Computed values

When monoclinic Pb2 S2 Se1 Sn1 [C2/c] is calculated with r²SCAN, the lowest optical phonon at the zone centre (negative if imaginary) is -115.2 cm⁻¹. We ran r²SCAN on tetragonal Cr1 Mn3 V2 [P4/mmm] and found that its permittivity at 633 nm (ε1) is 1.7 and its permittivity at 633 nm (ε2) is 22.